DFT results

| crystal | symmetry | functional | result |
|---|---|---|---|
| Sc6GeAs2Te3 | C2/m, no. 12 | r²SCAN | worst-axis resistivity scaling figure of merit ρ0 × λ 36.8 ×10⁻¹⁶ Ω m² |
| RhPd3Te2 | Ibam, no. 72 | r²SCAN | worst-axis resistivity scaling figure of merit ρ0 × λ 19.4 ×10⁻¹⁶ Ω m² |
| RhNb6C4 | Cmcm, no. 63 | r²SCAN | worst-axis resistivity scaling figure of merit ρ0 × λ 37.7 ×10⁻¹⁶ Ω m² |
| IrBa2N | P4/mmm, no. 123 | r²SCAN+rVV10 | worst-axis resistivity scaling figure of merit ρ0 × λ 30.8 ×10⁻¹⁶ Ω m² |
| Mn3CrTa4 | P4/mmm, no. 123 | r²SCAN | worst-axis resistivity scaling figure of merit ρ0 × λ 20.6 ×10⁻¹⁶ Ω m²; spin polarisation of the current -10 % |
| InTi4N2S | P-6m2 | r²SCAN | worst-axis resistivity scaling figure of merit ρ0 × λ 23.1 ×10⁻¹⁶ Ω m² |
| LuFeC2 | Amm2 | r²SCAN | worst-axis resistivity scaling figure of merit ρ0 × λ 26.4 ×10⁻¹⁶ Ω m²; spin polarisation of the current 4 % |
| MnNbGe | P-62m, no. 189 | r²SCAN | worst-axis resistivity scaling figure of merit ρ0 × λ 24.4 ×10⁻¹⁶ Ω m² |
| Ni4TiGe | C2/m, no. 12 | r²SCAN | worst-axis resistivity scaling figure of merit ρ0 × λ 17.0 ×10⁻¹⁶ Ω m² |
| Sn4Au2Pt | C2/m, no. 12 | r²SCAN | worst-axis resistivity scaling figure of merit ρ0 × λ 17.0 ×10⁻¹⁶ Ω m² |
| In5Hf4Mg | P4/mmm, no. 123 | r²SCAN | worst-axis resistivity scaling figure of merit ρ0 × λ 35.1 ×10⁻¹⁶ Ω m² |
| Rh5Fe3 | Cmmm, no. 65 | r²SCAN | worst-axis resistivity scaling figure of merit ρ0 × λ 12.5 ×10⁻¹⁶ Ω m²; spin polarisation of the current 43 % |
| Ti3Er2Si4 | P41212, no. 92 | r²SCAN | worst-axis resistivity scaling figure of merit ρ0 × λ 52.5 ×10⁻¹⁶ Ω m²; spin polarisation of the current 12 % |
| ZnRuHf2 | P4/mmm, no. 123 | r²SCAN | worst-axis resistivity scaling figure of merit ρ0 × λ 28.3 ×10⁻¹⁶ Ω m² |
| Ti3Zr2ScN6 | C2/m, no. 12 | r²SCAN | worst-axis resistivity scaling figure of merit ρ0 × λ 10.1 ×10⁻¹⁶ Ω m² |
| AgAu6Sn | Amm2 | r²SCAN | worst-axis resistivity scaling figure of merit ρ0 × λ 13.0 ×10⁻¹⁶ Ω m² |
| Ga2Pd4YLa | P-6m2, no. 187 | r²SCAN | worst-axis resistivity scaling figure of merit ρ0 × λ 26.1 ×10⁻¹⁶ Ω m² |
| MnW5Nb6 | Immm, no. 71 | r²SCAN | worst-axis resistivity scaling figure of merit ρ0 × λ 20.2 ×10⁻¹⁶ Ω m² |
| Ga5RhLa2 | Cmcm, no. 63 | r²SCAN | worst-axis resistivity scaling figure of merit ρ0 × λ 49.1 ×10⁻¹⁶ Ω m² |
| CuPt4Mo | C2/m, no. 12 | r²SCAN | worst-axis resistivity scaling figure of merit ρ0 × λ 16.2 ×10⁻¹⁶ Ω m² |
| VRh2 | Pnma | r²SCAN | worst-axis resistivity scaling figure of merit ρ0 × λ 19.0 ×10⁻¹⁶ Ω m² |
| Ni6WTa | Pmm2, no. 25 | r²SCAN | worst-axis resistivity scaling figure of merit ρ0 × λ 25.9 ×10⁻¹⁶ Ω m² |
| Ta3Nb2Au | P4/mmm | r²SCAN | worst-axis resistivity scaling figure of merit ρ0 × λ 17.7 ×10⁻¹⁶ Ω m² |
| Sn3Pt2Sr2 | C2/m, no. 12 | r²SCAN | worst-axis resistivity scaling figure of merit ρ0 × λ 27.8 ×10⁻¹⁶ Ω m² |